| Formula | Symmetry | Method | Remark | Bulk over shear modulus | Longitudinal sound speed [km/s] | Transverse sound speed [km/s] | Mean sound speed [km/s] | Debye temperature [K] | Minimum lattice thermal conductivity [W/(m K)] | measured |
|---|---|---|---|---|---|---|---|---|---|---|
| CuAgAl2 | Cmcm | r2SCAN | metallic, and in good metals electrons carry most of the heat | 4.62 | 4.65 | 1.91 | 2.16 | 261 | 0.78 | - |
| LaMgAu₂Zn | #119 | r2SCAN | metallic, and in good metals electrons carry most of the heat | 3.85 | 3.41 | 1.50 | 1.69 | 180 | 0.46 | - |
| TiPdZnAl | #216 | r2SCAN | metallic, and in good metals electrons carry most of the heat | 3.70 | 5.37 | 2.39 | 2.70 | 327 | 0.94 | - |
| Nb₃Fe₈Zn | #160 | r2SCAN | metallic, and in good metals electrons carry most of the heat | 1.72 | 5.82 | 3.33 | 3.70 | 465 | 1.2 | - |
| MgFeRh₂ | #123 | r2SCAN | metallic, and in good metals electrons carry most of the heat | 1.92 | 5.70 | 3.16 | 3.52 | 434 | 1.1 | - |
| NiGaAlO4 | Imma | r²SCAN+U | - | 2.07 | 8.16 | 4.42 | 4.94 | 690 | 2.1 | - |
| Ba₂Mn(PO₄)₂ | #14 | r²SCAN+U | - | 2.37 | 4.96 | 2.58 | 2.88 | 348 | 0.92 | - |
| Gd(SO₄)Cl | #14 | r2SCAN | - | 2.13 | 4.83 | 2.60 | 2.90 | 353 | 0.93 | - |
| Zn3BeS4 | R3m | r2SCAN | - | 2.07 | 5.97 | 3.24 | 3.61 | 408 | 1.0 | - |
| C₁₂H₂₀N₁₄Ni | #2 | r²SCAN+rVV10 | - | 2.26 | 4.20 | 2.22 | 2.48 | 364 | 1.2 | - |
| CrRuRhGa | #216 | r2SCAN | metallic, and in good metals electrons carry most of the heat | 1.73 | 6.33 | 3.62 | 4.02 | 505 | 1.3 | - |
| C21H19N3O4 | P1 | r²SCAN+rVV10 | - | 2.80 | 3.67 | 1.81 | 2.03 | 288 | 0.92 | - |
| SrCaB₅O₉Cl·H₂O | #1 | r2SCAN | - | 1.67 | 7.13 | 4.12 | 4.57 | 623 | 1.8 | - |
| KH₂C₁₀O₈S₄ | #2 | r2SCAN | metallic, and in good metals electrons carry most of the heat | 2.22 | 3.48 | 1.84 | 2.06 | 256 | 0.69 | - |
| CaNi4Au8 | I4/mmm | r2SCAN | metallic, and in good metals electrons carry most of the heat | 2.87 | 3.43 | 1.67 | 1.88 | 221 | 0.59 | - |
| LaPd₂Zn₂ | #139 | r2SCAN | metallic, and in good metals electrons carry most of the heat | 7.11 | 3.74 | 1.29 | 1.46 | 162 | 0.49 | - |
| Ba₃Cr(BO₃)₃ | #148 | r²SCAN+U | - | 2.04 | 5.56 | 3.03 | 3.38 | 426 | 1.2 | - |
| BaFeRuO6 | P312 | r²SCAN+U | - | 2.96 | 4.82 | 2.33 | 2.61 | 318 | 0.88 | - |
| SnSi2S6 | C2/c | r2SCAN | - | 1.47 | 4.19 | 2.50 | 2.77 | 286 | 0.61 | - |
| La2CoCuAg | P21/m | r2SCAN | metallic, and in good metals electrons carry most of the heat | 2.78 | 3.32 | 1.64 | 1.84 | 191 | 0.45 | - |
| CaAsP | #9 | r2SCAN | - | 1.34 | 5.05 | 3.09 | 3.41 | 358 | 0.78 | - |
| La12MgNi6 | Im-3 | r2SCAN | metallic, and in good metals electrons carry most of the heat | 2.68 | 2.97 | 1.48 | 1.66 | 162 | 0.35 | - |
| ZrPd₂Al₅ | #139 | r2SCAN | metallic, and in good metals electrons carry most of the heat | 1.55 | 6.46 | 3.80 | 4.21 | 500 | 1.2 | - |
| Sr₂Ni₂Ga₃ | #12 | r2SCAN | metallic, and in good metals electrons carry most of the heat | 1.89 | 4.41 | 2.45 | 2.73 | 299 | 0.70 | - |
| VO₂ | #15 | r²SCAN+U | - | 1.80 | 7.30 | 4.13 | 4.59 | 609 | 1.7 | VO2 (phase not stated): Debye temperature 750 K (150 to 300 K, calorimetric, heat capacity) |
| Ca₄Pt₂Zn₃ | #12 | r2SCAN | metallic, and in good metals electrons carry most of the heat | 2.02 | 3.62 | 1.98 | 2.21 | 229 | 0.51 | - |
| MnP₂O₇ | #176 | r²SCAN+U | - | 1.36 | 7.17 | 4.37 | 4.83 | 624 | 1.7 | - |
| A15 V₃Ga | - | r2SCAN | metallic, and in good metals electrons carry most of the heat | 2.02 | 5.84 | 3.19 | 3.55 | 440 | 1.2 | Debye temperature 310 K (0 K, calorimetric, argon-quenched from 1250 °C) |
| Sc₂Nb₃Ge₄ | #62 | r2SCAN | metallic, and in good metals electrons carry most of the heat | 1.61 | 6.19 | 3.61 | 4.00 | 458 | 1.1 | - |
| MnInGaO₄ | #74 | r²SCAN+U | - | 2.48 | 6.66 | 3.41 | 3.82 | 499 | 1.4 | - |
| Li7Nb8O24 | P1 | r2SCAN | - | 1.67 | 6.55 | 3.79 | 4.20 | 564 | 1.6 | - |
| Au₂PbP₂ | #63 | r2SCAN | metallic, and in good metals electrons carry most of the heat | 2.97 | 3.58 | 1.73 | 1.94 | 209 | 0.51 | - |